crystal	symmetry	theory	remark	result
Lu2ZrO5	Cmcm, orthorhombic	HSE06	-	cell volume 479.4 Å³; number of formula units Z 4
Ta21Se4S5	C2/m	r2SCAN+rVV10	-	cell volume 2128 Å³; number of atoms in the cell 120
LaFe2C2	I4/mmm, tetragonal	r2SCAN	-	cell volume (10 atoms) 123.2 Å³; volume per atom 12.32 Å³
TiRh5Ga2	I4/mmm	r2SCAN	-	cell volume 220.6 Å³; number of formula units Z 2
CdSe	R3m	SCAN+rVV10	-	cell volume (hexagonal axes) 511.2 Å³; number of atoms in the cell 18
Tl3VO4	Imm2	r2SCAN	-	cell volume 314.7 Å³; number of atoms in the cell 16
BaAu2Si2	P4/nmm, tetragonal	r2SCAN	-	cell volume (Z = 2) 213.4 Å³
Ba2CaSn3O9	P-3m1, trigonal	PBEsol	-	cell volume 204.9 Å³; number of formula units Z 1
Pr2Co3Ge5	Ibam, orthorhombic	r2SCAN	-	cell volume 685.2 Å³; number of formula units Z 4
InGa2AlAs4	Cm, monoclinic	PET-OMAD-S (machine-learned potential)	-	cell volume (16 atoms) 385.5 Å³
B2 OsZr	-	PBE	-	cell volume 35.30 Å³; number of atoms in the cell 2
CrP2	C2/m, monoclinic	r2SCAN	-	cell volume 150.2 Å³; number of atoms in the cell 12
LaYRh6Sn4	P6/mmm, hexagonal	rev-vdW-DF2	-	cell volume (12 atoms) 245.3 Å³
Al5P2As2Sb	R3m, rhombohedral	LDA	-	cell volume (hexagonal axes) 674.5 Å³; number of atoms in the cell 30
LiGaGeO4	R3	HSE06	-	cell volume (hexagonal axes, 126 atoms) 1578 Å³
YAgSe2	P-3m1, trigonal	PET-OMAD-S+D3(BJ) (machine-learned potential)	-	cell volume (Z = 1) 87.93 Å³
ScNiSi	Imma, orthorhombic	PET-OMat-S (machine-learned potential)	-	cell volume (12 atoms) 170.5 Å³
FeRhPtAu5	Pmm2, orthorhombic	r2SCAN	-	cell volume 129.9 Å³; number of atoms in the cell 8
BaVSbO6	P312, trigonal	PET-OMAD-S (machine-learned potential)	-	cell volume 133.1 Å³; number of formula units Z 1; volume per atom 14.78 Å³
AgCu3Cr4O12	Im-3, cubic	r2SCAN+U	-	cell volume (Z = 2) 378.4 Å³
Sc2Ru3RhAl4	P4/mmm, tetragonal	r2SCAN	-	cell volume 148.4 Å³; number of atoms in the cell 10
YCo4Ge2	P42/mnm	PBEsol	-	cell volume (14 atoms) 187.2 Å³; volume per atom 13.37 Å³
SrPdIn	C2/m, monoclinic	PBEsol	-	cell volume 298.1 Å³; number of atoms in the cell 12
CaMg5Sb4	P-3m1, trigonal	r2SCAN+rVV10	-	cell volume (10 atoms) 270.2 Å³
SnGe2Pb5	R3m, rhombohedral	SevenNet-l3i5 (machine-learned potential)	doubtful: it relaxed to a cell whose proportions differ from the given one's by over 8%	cell volume (hexagonal axes, 24 atoms) 898.0 Å³
VCoSbAs	P3m1	r2SCAN	-	cell volume (Z = 1) 67.80 Å³
Y2Se3	Ia-3, cubic	PBEsol	-	cell volume 2244 Å³; number of formula units Z 16
FrAtBr	Cmmm	r2SCAN	-	cell volume (12 atoms) 633.5 Å³
Pd3AgAu2O6	P2/m, monoclinic	r2SCAN	-	cell volume (Z = 1) 164.9 Å³; volume per atom 13.74 Å³
Ba4Bi3	I-43d, cubic	r2SCAN+rVV10	-	cell volume (28 atoms) 1189 Å³
Li3Ge	P63/mmc	PBE	-	cell volume (8 atoms) 136.9 Å³
TaTiV2O8	Cm, monoclinic	CHGNet 0.3.0 (machine-learned potential)	-	cell volume 306.4 Å³; number of formula units Z 2